Simulation summary

tetragonal Ga<sub>2</sub>MgRu<sub>2</sub> (space group P4/mbm)
functional: r2SCAN
V<sub>zz</sub>(Mg): 0.45 ×10²¹ V/m²
Mg quadrupolar asymmetry parameter η<sub>Q</sub>: 0.00
magnitude of the Mg quadrupole coupling constant: 2.16 MHz
maximum magnesium nuclear quadrupole resonance (NQR) frequency: 0.647 MHz
V<sub>zz</sub>(Ru): -2.85 ×10²¹ V/m²
Ru quadrupolar asymmetry parameter η<sub>Q</sub>: 0.02

triclinic Ag<sub>3</sub>STe (space group P-1)
functional: r2SCAN
V<sub>zz</sub>(Te): -19.3 ×10²¹ V/m²
Te quadrupolar asymmetry parameter η<sub>Q</sub>: 0.61
V<sub>zz</sub>(S): 4.83 ×10²¹ V/m²
S quadrupolar asymmetry parameter η<sub>Q</sub>: 0.74
magnitude of the S quadrupole coupling constant: 8.10 MHz
maximum sulfur nuclear quadrupole resonance (NQR) frequency: 4.40 MHz

spinel Sn3N4 (space group Fd-3m)
functional: r2SCAN
V<sub>zz</sub>(N): 3.98 ×10²¹ V/m²
N quadrupolar asymmetry parameter η<sub>Q</sub>: 0.00
magnitude of the N quadrupole coupling constant: 1.97 MHz
maximum nitrogen nuclear quadrupole resonance (NQR) frequency: 1.48 MHz

monoclinic Au<sub>2</sub>CuTi<sub>2</sub> (space group C2/m)
functional: r2SCAN
V<sub>zz</sub>(Cu): -0.39 ×10²¹ V/m²
magnitude of the Cu quadrupole coupling constant: 2.06 MHz
maximum copper nuclear quadrupole resonance (NQR) frequency: 1.05 MHz